1. NbW in Cmmm, (010)-oriented surface, sites: 1: RPA, on RPBE's structures N adsorption energy (RPA) -2.10 eV